| crystal | space group | theory | result |
|---|---|---|---|
| chalcopyrite ZnSiAs2 | No. 122 | r2SCAN | cell volume 343.7 Å³; number of formula units Z 4 |
| SnO2 | No. 5 | PBEsol | cell volume 642.4 Å³; number of atoms in the cell 24 |
| SnFe2 | No. 164 | r2SCAN | cell volume (3 atoms) 45.03 Å³ |
| Sn2KBr5 | No. 140 | PBE | cell volume (Z = 4) 1080 Å³ |